Calculated properties

Task: estimate the r²SCAN result for the (118) surface of Mg4SnAs2Se3 in I-4m2.
Answer: surface formation energy 0.63 J/m2

Task: estimate the r2SCAN+rVV10 result for the (310) surface of Pb4OSe3 in Pm-3m.
Answer: surface formation energy 0.19 J/m2

Task: estimate the r2SCAN+rVV10 result for the ZnBe2S3 (010) surface in Cmc2_1.
Answer: surface formation energy 0.73 J/m2

Q: What does r²SCAN give for the PbB4O7 (011) surface in Pmn2_1?
A: The surface formation energy is 0.93 J/m2.

Task: estimate the r²SCAN result for the Nb3As (130) surface in P4_2/n.
Answer: surface formation energy 2.01 J/m2

Task: estimate the r2SCAN+rVV10 result for the InAl2Sb3 (001) surface in P-4m2.
Answer: surface formation energy 0.74 J/m2

Task: estimate the r²SCAN result for the (013) surface of HfPtSi in Pnma.
Answer: surface formation energy 2.16 J/m2

Task: estimate the r²SCAN result for the Pb4SnSTe4 (010) surface in Cm (9.1 Å film) (remark: doubtful: it includes the strain energy of another functional's geometry).
Answer: surface formation energy 0.23 J/m2

Q: What does r²SCAN give for the (11-20) surface of ZrTi2Mn3 in R3m?
A: The surface formation energy is 1.87 J/m2.

Task: estimate the r²SCAN result for the ilmenite NiTiO3 (11-20) surface (7.5 Å film) (remark: not the ground state).
Answer: surface formation energy 1.58 J/m2

Task: estimate the r²SCAN result for the Ba2SmReO6 (111) surface in Fm-3m (terminated by a half-occupied layer of Sm, with Ba beneath).
Answer: surface formation energy 1.31 J/m2

Task: estimate the r²SCAN result for the YMn2Si2 (001) surface in I4/mmm (terminated by a half-occupied layer of Y, with Si beneath).
Answer: surface formation energy 1.96 J/m2

Q: What does r2SCAN+rVV10 give for the (102) surface of CdIn2SiP4 in I-42m?
A: The surface formation energy is 0.90 J/m2.

Q: What does r²SCAN give for the MoCr2C (001) surface in Cmcm (Cr-terminated, with MoC beneath)?
A: The surface formation energy is 3.48 J/m2.

Q: What does r2SCAN+rVV10 give for the Cs5RbIn2Bi2As2 (11-4) surface in C2?
A: The surface formation energy is 0.27 J/m2.

Task: estimate the r²SCAN result for the Nd4Zn12PbSnGe4 (10-1) surface in Pm.
Answer: surface formation energy 0.95 J/m2

Task: estimate the r²SCAN result for the SrAgZn (110) surface in Imm2 (terminated by a half-occupied layer of Sr, with Ag beneath).
Answer: surface formation energy 0.78 J/m2

Task: estimate the TM result for the RuRh2Pt (100) surface in I-4m2 (7.6 Å film) (remark: doubtful: it includes the strain energy of another functional's geometry).
Answer: surface formation energy 3.11 J/m2

Task: estimate the optPBE-vdW result for the Fe2Co3Ni2 (11-20) surface in R3m (4.9 Å film) (remark: doubtful: it includes the strain energy of another functional's geometry).
Answer: surface formation energy 2.42 J/m2

Task: estimate the r²SCAN result for the LTT La2CoO4 (112) surface.
Answer: surface formation energy 0.96 J/m2

Task: estimate the r²SCAN result for the (20-1) surface of Dy2O2(SO4) in C2/c (ending in 2 O over O).
Answer: surface formation energy 0.83 J/m2

Task: estimate the r2SCAN+rVV10 result for the (001) surface of Sc5Ga2Sb in I4/mcm.
Answer: surface formation energy 1.17 J/m2

Q: What does r2SCAN+rVV10 give for the (001) surface of CdBe4Te5 in I-4m2 (ending in half a plane of Cd over Te)?
A: The surface formation energy is 0.80 J/m2.

Q: What does r²SCAN give for the Pd2NiF8 (100) surface in C2/m (8.9 Å film) (remark: not the ground state)?
A: The surface formation energy is 0.95 J/m2.

Task: estimate the r²SCAN result for the CaTb2S4 (111) surface in I-42d.
Answer: surface formation energy 0.80 J/m2

Task: estimate the r2SCAN+SOC result for the W2NiP3 (100) surface in C2/m (18.2 Å film).
Answer: surface formation energy 1.97 J/m2

Task: estimate the r²SCAN result for the (100) surface of Ba3AlO4F in I4/mcm.
Answer: surface formation energy 0.76 J/m2

Task: estimate the r2SCAN+D4 result for the Ta5C4S2 (0001) surface in R-3m.
Answer: surface formation energy 0.16 J/m2

Task: estimate the r²SCAN result for the (10-10) surface of NiAs-type AlP in P63/mmc (ending in half a plane of Al over P).
Answer: surface formation energy 1.09 J/m2

Q: What does r²SCAN give for the ScZn2 (11-21) surface in P6_3/mmc?
A: The surface formation energy is 1.51 J/m2.

Task: estimate the r²SCAN result for the (10-2) surface of Pt4Cu5Al in P-1.
Answer: surface formation energy 1.68 J/m2

Task: estimate the r²SCAN result for the NiNb4S8 (0001) surface in P6_3/mmc (terminated by a half-occupied layer of Ni, with 4 S beneath).
Answer: surface formation energy 0.46 J/m2